Within r2SCAN meta-GGA, Ta5Nb4Al [C2/m, No. 12] is found to have a distance to the convex hull of 56 meV/atom, an atomisation energy per atom of 6.97 eV atom⁻¹, a total density of states (TDOS) at EF of 0.97 per eV per atom, a Sommerfeld constant without mass enhancement of 22.8 mJ/(mol K²), a crystallographic density Dx of 12.18 g/cm³ and a formation enthalpy with spin-orbit coupling of -0.060 eV atom⁻¹.
Within r2SCAN meta-GGA, Rh3Cu [I4/mmm] is found to have a distance to the convex hull of 30 meV/atom, an atomisation energy per atom of 5.02 eV atom⁻¹, a total density of states (TDOS) at EF of 1.13 per eV per atom, a Sommerfeld constant without mass enhancement of 10.68 mJ/(mol K²) and a crystallographic density Dx of 11.67 g/cm³.
Within r2SCAN meta-GGA, La3Pt8Au [R3m, No. 160] is found to have a distance to the convex hull of 0.0 meV/atom, an atomisation energy per atom of 6.08 eV atom⁻¹, a total density of states (TDOS) at EF of 0.56 per eV per atom, a Sommerfeld constant without mass enhancement of 15.8 mJ/(mol K²), a crystallographic density Dx of 15.54 g/cm³ and a formation enthalpy with spin-orbit coupling of -0.994 eV atom⁻¹.
Within r2SCAN meta-GGA, CePdGe [P63/mmc] is found to have a distance to the convex hull of 32 meV/atom, an atomisation energy per atom of 4.94 eV atom⁻¹, a total density of states (TDOS) at EF of 1.17 per eV per atom, a Sommerfeld constant without mass enhancement of 8.28 mJ/(mol K²) and a crystallographic density Dx of 8.12 g/cm³.
Within r2SCAN meta-GGA, molybdenum mononitride (MoN) [Pnma, No. 62] is found to have a distance to the convex hull of 30 meV/atom, an atomisation energy per atom of 5.72 eV atom⁻¹, a total density of states (TDOS) at EF of 0.36 per eV per atom, a Sommerfeld constant without mass enhancement of 1.68 mJ/(mol K²) and a crystallographic density Dx of 9.08 g/cm³. In experiments on MoN (hexagonal), the density is 9.18 g/cm³ (theoretical (full) density).
cubic Laves phase YFe2 was studied in r2SCAN meta-GGA, where its distance to the convex hull equals 56 meV/atom, its atomisation energy per atom equals 4.44 eV atom⁻¹, its total density of states (TDOS) at EF equals 1.14 per eV per atom, its Sommerfeld constant without mass enhancement equals 8.04 mJ/(mol K²) and its crystallographic density Dx equals 6.68 g/cm³.
Within r2SCAN+rVV10, La4PtPS2 [P2/m] is found to have a distance to the convex hull of 86 meV/atom, an atomisation energy per atom of 6.04 eV atom⁻¹, a total density of states (TDOS) at EF of 0.66 per eV per atom, a Sommerfeld constant without mass enhancement of 12.56 mJ/(mol K²), a crystallographic density Dx of 6.62 g/cm³ and a formation enthalpy with spin-orbit coupling of -1.936 eV atom⁻¹.
BaNi2Rh [R3m, No. 160] was studied in r2SCAN meta-GGA, where its distance to the convex hull equals 58 meV/atom, its atomisation energy per atom equals 4.25 eV atom⁻¹, its total density of states (TDOS) at EF equals 0.88 per eV per atom, its Sommerfeld constant without mass enhancement equals 8.24 mJ/(mol K²) and its crystallographic density Dx equals 7.08 g/cm³.